Computed values

compound & symmetry & system & method & computed electronic band gap [eV] & measured \\
\hline
Hf5ZrC2P2 & Amm2 & +3% (100) biaxial strain, out-of-plane dimension fixed & r2SCAN-L & 0.00 & - \\
Lu2S2BrCl & Pmm2 & - & HSE06 & 3.83 & - \\
TaNbW & Fmm2 & - & r2SCAN+rVV10 & 0.00 & - \\
Cs2RbLaCl6 & C2/m & - & HSE06 & 6.49 & - \\
CsAsP2Se7 & C2 & - & HSE06 & 1.99 & - \\
RbMgBO3 & P213 & - & HSE06 & 6.19 & - \\
Mg3In2Te6 & C2 & - & HSE06 & 1.88 & - \\
trilithium arsenate & P-43n & (001)-plane biaxial strain: +3% & PBE0-1/3 & 7.45 & - \\
BaPb3Te4 & Cmmm & - & PBEsol & 0.97 & - \\
Hf2ZrO & Cc & +0.5% biaxial strain in the (001) plane & HSE06 & 0.00 & - \\
magnesium cyanamide & P63/mmc & - & HSE06 & 4.97 & - \\
SrNiAu2 & R3m & - & vdW-DF & 0.00 & - \\
CsRb3Se2 & P-4m2 & - & PBEsol & 1.70 & - \\
FrAg3F6 & P1 & - & HSE06 & 2.23 & - \\
Zr3GeO8 & I-42m & - & an optimally tuned hybrid with spin-orbit coupling & 6.25 & - \\
Co2PdPtNi8 & C2/m & - & HSE06 & 0.00 & - \\
Na2CdSnS4 & I-4 & - & HSE06+D3 & 3.08 & - \\
HgCd2Ga2As2Se2S & Imm2 & - & r²SCAN & 0.52 & - \\
SrFI & P4/nmm & - & r2SCAN0 & 6.59 & - \\
GdCrB4 & Pbam & - & HSE06 & 0.00 & - \\
WCrMnAl & F-43m & - & HSE06 & 0.00 & - \\
WSi2 & P63/mmc & - & HSE06 & 0.00 & WSi2 (hexagonal, P6222): band gap 0.4 eV (film, resistivity vs temperature) \\
BaCdSn2F8 & P2/m & - & HSE06 & 3.85 & - \\
Ga3Al2N4P & R3m & -1% biaxial strain in the (10-10) plane & r2SCAN+D3(BJ) & 0.00 & - \\